Simulation summary

LaCuPCl (R-3m) was studied in r2SCAN+rVV10 shifted to the HSE06 gap, where its RI (long-wavelength limit) equals 2.96, its ε_inf equals 8.78, its real refractive index (589 nm) equals 3.76, its Δn (long-wavelength limit) equals 0.068, its optical birefringence at 589 nm equals 0.041 and its photon energy hν at the 1 per micron onset of direct absorption equals 1.80 eV. rhombohedral CaBeAsH (R-3m) was studied in r2SCAN shifted to the HSE06 gap, where its RI (long-wavelength limit) equals 2.64, its ε_inf equals 6.97, its real refractive index (589 nm) equals 2.88, its Δn (long-wavelength limit) equals 0.078, its optical birefringence at 589 nm equals 0.113 and its photon energy hν at the 1 per micron onset of direct absorption equals 2.82 eV. triclinic SrIrF6 (P-1) was studied in r2SCAN shifted to the HSE06 gap, where its RI (long-wavelength limit) equals 1.68, its ε_inf equals 2.83, its real refractive index (589 nm) equals 1.76, its Δn (long-wavelength limit) equals 0.095, its optical birefringence at 589 nm equals 0.149 and its photon energy hν at the 1 per micron onset of direct absorption equals 2.23 eV. tetragonal Ca2NiN2 (I4/mmm) was studied in r2SCAN shifted to the HSE06 gap, where its RI (long-wavelength limit) equals 2.45, its ε_inf equals 5.99, its real refractive index (589 nm) equals 2.66, its Δn (long-wavelength limit) equals 0.550, its optical birefringence at 589 nm equals 0.716 and its photon energy hν at the 1 per micron onset of direct absorption equals 2.99 eV. SbP5O14 (Pnma) was studied in r2SCAN shifted to the HSE06 gap, where its RI (long-wavelength limit) equals 1.69, its ε_inf equals 2.84, its real refractive index (589 nm) equals 1.71, its Δn (long-wavelength limit) equals 0.013, its optical birefringence at 589 nm equals 0.014 and its Abbe number (ν_d) equals 51. tetragonal Zn2SnSiAs4 (I-4) was studied in r2SCAN shifted to the HSE06 gap, where its RI (long-wavelength limit) equals 3.34, its ε_inf equals 11.2, its real refractive index (589 nm) equals 4.06, its Δn (long-wavelength limit) equals 0.002, its optical birefringence at 589 nm equals 0.061 and its photon energy hν at the 1 per micron onset of direct absorption equals 1.44 eV. Within r2SCAN+rVV10 shifted to the HSE06 gap, orthorhombic TlH2I (Pmmn) is found to have a RI (long-wavelength limit) of 2.20, an ε_inf of 4.85, a real refractive index (589 nm) of 2.34, a Δn (long-wavelength limit) of 0.167, an optical birefringence at 589 nm of 0.223 and an Abbe number (ν_d) of 11. Within r2SCAN+U shifted to the HSE06 gap, orthorhombic Mn2O3F (Cmcm) is found to have a RI (long-wavelength limit) of 2.62, an ε_inf of 6.85, a real refractive index (589 nm) of 3.25, a Δn (long-wavelength limit) of 0.154, an optical birefringence at 589 nm of 0.307 and a photon energy hν at the 1 per micron onset of direct absorption of 2.02 eV.